DFT results

* Pd7AgTe2 (I4/mmm): r²SCAN real part of the dielectric constant at a wavelength of 633 nm -4.2, imaginary dielectric function ε_2(633 nm) 21
* BaAu₂SiTe₄ (No. 121): r2SCAN+rVV10 real part of the dielectric constant at a wavelength of 633 nm 14, imaginary dielectric function ε_2(633 nm) 13